First-principles data

Calculations on AgAl4(101) surface (space group I4/mmm, no. 139) (5.7 Å thick film) with GGA-PBEsol yield a surface energy of 1.03 J/m².